Calculated properties

According to r2SCAN, Ag3 La2 Ni1 [Pmm2] has a cell volume V of 141.0 Å³, a number of formula units Z of 1 and a volume per atom of 23.49 Å³.
According to PBEsol, Ir has a cell volume V (4 atoms) of 56.26 Å³.
According to PBEsol, C2 Ga1 Ge1 Hf4 [P-6m2] has a cell volume V of 125.7 Å³, a number of atoms in the cell of 8 and a volume per atom of 15.71 Å³.
According to MACE-MPA-0 (machine-learned potential), Co1 Ru1 Si4 [R-3m] has a cell volume V (hexagonal axes, Z = 3) of 252.8 Å³.
According to BLYP, SmAlO3 perovskite has a cell volume V of 221.2 Å³ and a number of formula units Z of 4.
According to r2SCAN, Cd1 Ir2 Sr2 Zn3 [Pm] has a cell volume V (8 atoms) of 185.9 Å³ and a volume per atom of 23.24 Å³.
According to PBEsol, Al1 Mg3 Y4 [P4/mmm] has a cell volume V of 204.2 Å³, a number of atoms in the cell of 8 and a volume per atom of 25.53 Å³.
At the HSE06 level, TaCu2Al [P4/mmm] shows a cell volume V (4 atoms) of 57.32 Å³.
According to SevenNet-0 (machine-learned potential), Ge2ZrSiO6 [Pmm2] has a cell volume V (Z = 1) of 126.0 Å³.
At the PBEsol+U level, Ba1 O3 Pd1 [P63/mmc] shows a cell volume V (10 atoms) of 144.7 Å³ and a volume per atom of 14.47 Å³.
According to PET-OMAD-S (machine-learned potential), AlB2-type TaB2 has a cell volume V (Z = 1) of 27.10 Å³ and a volume per atom of 9.034 Å³.
At the r2SCAN level, Ni1 Ti2 Zr1 [Cmcm] shows a cell volume V of 271.0 Å³ and a number of formula units Z of 4.
At the r2SCAN+U level, Fe2 O13 V4 [P21/c] shows a cell volume V of 1126 Å³ and a number of formula units Z of 4.
At the optB86b-vdW level, P-phase NaNbO3 [Pbcm] shows a cell volume V (Z = 8) of 477.2 Å³.
At the r2SCAN+rVV10 level, Ge1 Mn1 O3 [Pmma] (remark: not the ground state) shows a cell volume V (10 atoms) of 120.9 Å³.
According to r2SCAN+rVV10, Bi1 Na1 Te2 [C2/c] has a cell volume V of 521.9 Å³ and a number of formula units Z of 4.
At the GFN1-xTB (tight binding) level, Al5GaNP3As2 [Pm] shows a cell volume V of 240.2 Å³ and a number of formula units Z of 1.
According to r2SCAN, Pd9 Te1 Zr2 [P4/mmm] has a cell volume V (12 atoms) of 196.0 Å³.
According to r2SCAN+rVV10, Ba1 Ga1 Ge1 H1 [P3m1] has a cell volume V (4 atoms) of 83.72 Å³ and a volume per atom of 20.93 Å³.
At the PET-OMat-S (machine-learned potential) level, C1 Si1 Sn2 [P3m1] shows a cell volume V of 88.21 Å³ and a number of atoms in the cell of 4.
At the r2SCAN+rVV10 level, InAlS2 [C2/m] shows a cell volume V of 397.1 Å³ and a number of atoms in the cell of 16.
According to r2SCAN, Al8 Cu2 Pt1 Ru1 [C222] has a cell volume V of 362.3 Å³ and a number of atoms in the cell of 24.
At the PBE level, Br3 Cs1 Mg1 [P63/mmc] shows a cell volume V (10 atoms) of 351.2 Å³.
According to r2SCAN, Co1 Mg5 [P4/mmm] has a cell volume V of 114.3 Å³ and a number of atoms in the cell of 6.
At the HSE06 level, BiAlTeO6 [P6322] shows a cell volume V of 224.1 Å³ and a number of atoms in the cell of 18.
At the PET-MAD-S 1.6+D3(BJ) (machine-learned potential) level, Be1 Cd3 S2 Se2 [R3m] shows a cell volume V (hexagonal axes, 24 atoms) of 568.0 Å³.
At the HSE06 level, Ba1 Ca1 Cd4 Sr2 [Pm] shows a cell volume V of 313.4 Å³ and a number of formula units Z of 1.
At the r2SCAN+rVV10 level, beta-Si3N4 [P63/m] shows a cell volume V (Z = 2) of 145.2 Å³ and a volume per atom of 10.37 Å³.
According to PET-OMat-S (machine-learned potential), Mo1 Ni1 Pd3 [C2/c] has a cell volume V (20 atoms) of 286.1 Å³.
At the r2SCAN level, Gd8 H2 N4 O5 [R-3m] shows a cell volume V (hexagonal axes, Z = 3) of 824.2 Å³.
At the r2SCAN+rVV10 level, Cu3 Sn4 [C2/m] shows a cell volume V of 271.3 Å³ and a number of formula units Z of 2.
At the r2SCAN level, Al1 C2 Ga1 Na2 [P-4m2] shows a cell volume V (6 atoms) of 80.70 Å³.